compound  space group  case  method  remark  result
LaSeF  P6_3/mmc  -  r²SCAN+rVV10  -  E_f -3.2 eV per atom
ordered CdBe2Se1.5S1.5  P1  -  PET-OMAD-S (machine-learned potential)  without LO-TO splitting  top zone-centre optical mode 542 cm-1
Y2ZnS4  Pnma  S_Zn, under the most favorable growth conditions for the defect  r²SCAN with HSE06 band edges  -  midgap formation energy 1.12 eV
Rh2SnGe  Pmmn  -  r2SCAN  -  E_f -0.5 eV per atom
Ni6CuGe  P-6m2  under uniaxial strain of +3% in the [1-100] direction, other dimensions fixed  PBEsol  -  near-Fermi-level density of states (DOS, window half-width ≈ 0.2 eV) 1.272 states/eV per atom; electron spin polarization in an energy window around E_F -45.84 %; maximum atom-resolved spin moment 0.272 μB; ΔE vs. the undeformed cell 8.795 meV/atom; longitudinal stress in uniaxial tension (+) or compression (−) 8.426 GPa
CaCu3O4  Pm-3n  -  r²SCAN+U  with a line 98% as strong at 510 cm⁻¹  strongest IR peak position 403 cm-1
W3Ru3Pt2  Pmmm  V_Pt^{0}, 32-atom supercell, elemental reference states  PET-OMat-S (machine-learned potential)  -  E_form 3.8 eV
Na2MnRh2Se6  C2/m  -  r2SCAN  -  CBM effective mass 2.10 m_e